NbVRh6 intermetallic [P4/mmm] by r2SCAN -> reflectance at a wavelength of 450 nm 69 %, reflectance at a wavelength of 550 nm 72 %, reflectance at a wavelength of 633 nm 69 %, reflectance at a wavelength of 650 nm 69 %
YRuPd2Ga4 intermetallic [R-3m] by r2SCAN -> reflectance at a wavelength of 450 nm 48 %, reflectance at a wavelength of 550 nm 49 %, reflectance at a wavelength of 633 nm 51 %, reflectance at a wavelength of 650 nm 51 %
Er2CoGa8 intermetallic [P4/mmm] by r2SCAN -> reflectance at a wavelength of 450 nm 62 %, reflectance at a wavelength of 550 nm 63 %, reflectance at a wavelength of 633 nm 64 %, reflectance at a wavelength of 650 nm 64 %
Zr4AlN2S [P-6m2] by r2SCAN -> reflectance at a wavelength of 450 nm 52 %, reflectance at a wavelength of 550 nm 54 %, reflectance at a wavelength of 633 nm 52 %, reflectance at a wavelength of 650 nm 53 %
Zn3Al13 intermetallic [Amm2] by r2SCAN -> reflectance at a wavelength of 450 nm 89 %, reflectance at a wavelength of 550 nm 87 %, reflectance at a wavelength of 633 nm 85 %, reflectance at a wavelength of 650 nm 84 %
Cs3Sn4Br12 (cesium tin bromide) [Im-3m] by r2SCAN+rVV10 -> reflectance at a wavelength of 450 nm 23 %, reflectance at a wavelength of 550 nm 22 %, reflectance at a wavelength of 633 nm 17 %, reflectance at a wavelength of 650 nm 16 %
Dy5Ge3B [P6_3/mcm] by r2SCAN -> reflectance at a wavelength of 450 nm 42 %, reflectance at a wavelength of 550 nm 44 %, reflectance at a wavelength of 633 nm 45 %, reflectance at a wavelength of 650 nm 45 %
La8GeAs3Te4 [R-3m] by r2SCAN+rVV10 -> reflectance at a wavelength of 450 nm 31 %, reflectance at a wavelength of 550 nm 29 %, reflectance at a wavelength of 633 nm 23 %, reflectance at a wavelength of 650 nm 24 %